Calculated properties

[r2SCAN] K2CrOF5 [C2/c], neutral O vacancy, 36-atom cell, from the pure elements: energy of formation = 1.1 eV
[r2SCAN] bodieite (Bi₂(SO₄)(TeO₃)₂), (100) face, O termination above O and Bi, from the bulk band edges: surface electron affinity (EA) = 3.1 eV
[r2SCAN+rVV10] S3 Se1 V2 [Pm, #6]: net moment μ_net of the free-standing layer = 2.04 μB per formula unit, layer thickness z_max − z_min from atomic coordinates = 3.02 Å, interlayer d-spacing of the bulk = 5.82 Å, nearest atom-pair distance across the interlayer gap = 3.44 Å
[r2SCAN+U] F6 Ni1 Rb1 Sb1 [P3, #143]: conduction-band density-of-states effective mass = 7.4 mₑ, effective density of states at the conduction band edge at room temperature = 5e+20 cm⁻³, gap to the next-higher conduction band in the same spin channel = 0.10 eV, exchange splitting between the conduction band minima of the two spin channels = 0.63 eV, hole mass = 6.1 mₑ, density of states effective mass of holes = 8.2 mₑ